Computed values

Q: What does r2SCAN+U give for Fe₄SiO₅(PO₄)F (space group Cc, #9)?
A: The conventional cell volume (Z = 4) is 713.6 Å³ and the volume per atom is 11.15 Å³.

Task: estimate the PBE result for GeSb (space group Fm-3m, #225).
Answer: unit cell volume (8 atoms) 196.2 Å³

Task: estimate the SevenNet-l3i5+D3(BJ) (machine-learned potential) result for RbKMnF6 (space group F-43m).
Answer: volume of the unit cell (Z = 4) 600.0 Å³

Task: estimate the r2SCAN result for HfFeCoGa (space group F-43m, #216).
Answer: unit cell volume 221.1 Å³ and number of atoms in the cell 16

Task: estimate the r2SCAN result for CoNiAs₂ (space group P-3m1, #164).
Answer: cell volume 55.12 Å³ and number of formula units Z 1

Task: estimate the HSE06+D3 result for AlSiS₃ (space group R-3, #148).
Answer: volume of the unit cell (hexagonal axes, 30 atoms) 548.7 Å³

Q: What does PBEsol give for TiTaWAl (space group F-43m, #216)?
A: The volume of the conventional unit cell is 257.2 Å³ and the number of atoms in the cell is 16.

Q: What does SevenNet-0 (machine-learned potential) give for BaFe₂PAs (space group I4mm, #107)?
A: The volume of the unit cell is 190.8 Å³ and the number of atoms in the cell is 10.

Q: What does r2SCAN+rVV10 give for Sr₂Cd₃O₅ (space group Cmmm, #65)?
A: The conventional cell volume (Z = 2) is 312.8 Å³ and the volume per atom is 15.64 Å³.

Task: estimate the r2SCAN result for Mo3B2 (space group P4/mbm).
Answer: volume of the conventional unit cell 113.7 Å³ and number of formula units Z 2

Q: What does HSE06+D3 give for IrRe7Te8Se8Cl32 (space group P1)?
A: The volume of the unit cell is 1491 Å³ and the number of atoms in the cell is 56.

Task: estimate the r2SCAN+rVV10 result for Ti₃AlP₄ (space group P6₃/mmc, #194).
Answer: unit cell volume (Z = 2) 251.7 Å³ and volume per atom 15.73 Å³